First-principles data

Crystal, Symmetry, Functional, Result
Pt5Ag3, Amm2, PET-OMat-S (machine-learned potential), unit cell volume (16 atoms) 259.6 Å³; volume per atom 16.23 Å³
WPtSe4, P3m1, GFN1-xTB (tight binding), unit cell volume 108.8 Å³; number of formula units Z 1
GaAl3, C2/m, PBE, unit cell volume 136.0 Å³; number of formula units Z 2
TaNbN2, Pmma, MS-B86bl, unit cell volume 84.86 Å³; number of formula units Z 2
Sc2Mn2CoNi3, Fmmm, r²SCAN, unit cell volume (32 atoms) 442.1 Å³; volume per atom 13.81 Å³
KNa2Au3SbAs, R3m, r²SCAN, unit cell volume (hexagonal axes) 607.8 Å³; number of atoms in the cell 24
Ta3W2Nb, P4/mmm, PET-OMat-S (machine-learned potential), unit cell volume 104.8 Å³; number of formula units Z 1
Mg6Pd4ZnCdSi4, Cm, PBEsol, unit cell volume 533.6 Å³; number of formula units Z 2
Ce2CuGe3, P-6m2, r2SCAN+rVV10, unit cell volume 129.3 Å³; number of atoms in the cell 6; volume per atom 21.55 Å³
Si5Ge3, P-43m, PET-OMat-S (machine-learned potential), unit cell volume (8 atoms) 172.2 Å³
Zn4TeSSe2, P3m1, Stillinger-Weber (force field), unit cell volume 568.6 Å³; number of formula units Z 3
Li, Im-3m, r2SCANh, unit cell volume (2 atoms) 42.04 Å³
Ag2ScPd2, C2/m, WC, unit cell volume 164.2 Å³; number of atoms in the cell 10; volume per atom 16.42 Å³
ErCuP2, Pnma, r²SCAN, unit cell volume 265.0 Å³; number of atoms in the cell 16
Ca5Au2, C2/c, r²SCAN, unit cell volume (Z = 4) 887.6 Å³
Ta2Pt3SSe9, P3m1, PBE+D3(BJ), unit cell volume 310.9 Å³; number of atoms in the cell 15
Ca4CoO6, R-3c, r2SCAN+U, unit cell volume (hexagonal axes) 796.0 Å³; number of formula units Z 6; volume per atom 12.06 Å³
ZrSn2S6, C2/m, LDA, unit cell volume (Z = 2) 386.0 Å³; volume per atom 21.44 Å³
γ-TiAl, -, HSE06, unit cell volume 32.04 Å³; number of atoms in the cell 2
BaSr2CaAg, P4/mmm, r²SCAN, unit cell volume (Z = 1) 241.1 Å³
SnSi2Ge2, Cm, PBEsol, unit cell volume (20 atoms) 472.9 Å³
MgTa, Pmma, r²SCAN, unit cell volume (Z = 16) 636.8 Å³
CsNaPtSb2, Cmcm, r2SCAN+rVV10, unit cell volume (20 atoms) 625.2 Å³
Ba3SiO5, I4/mcm, PBE, unit cell volume 632.3 Å³; number of atoms in the cell 36
ScGaN2, Pna21, HSE06, unit cell volume 203.8 Å³; number of atoms in the cell 16
orthorhombic NiGe, Pnma, PET-OMat-S (machine-learned potential), unit cell volume 109.1 Å³; number of atoms in the cell 8
ScIrPdIn, I-4m2, MACE-MPA-0 (machine-learned potential), unit cell volume 138.3 Å³; number of atoms in the cell 8
spinel Y2CdSe4, -, r2SCAN+rVV10, unit cell volume (Z = 8) 1594 Å³
Sc4CGa2, I4/mmm, mBEEF, unit cell volume (14 atoms) 273.1 Å³
CaYLi2Sn2, P-3m1, r²SCAN, unit cell volume (Z = 1) 146.4 Å³
BaIrIn2, Cmcm, MACE-MPA-0 (machine-learned potential), unit cell volume 428.6 Å³; number of atoms in the cell 16
Mg2TcO4, Imm2, r²SCAN, unit cell volume (Z = 4) 304.6 Å³